Computed values

Formula & Space group & Method & Result \\
\hline
Cu3Al3Se4S2 & No. 8 & SevenNet-0 (machine-learned potential) & conventional cell volume 508.8 Å³; number of atoms in the cell 24 \\
CuF & F-43m & LDA & conventional cell volume 101.6 Å³; number of formula units Z 4 \\
ZrCo3Si2 & No. 191 & BEEF-vdW & conventional cell volume 77.42 Å³; number of atoms in the cell 6 \\
NaSc2NbN4 & No. 42 & r²SCAN & conventional cell volume 370.0 Å³; number of formula units Z 4; volume per atom 11.56 Å³ \\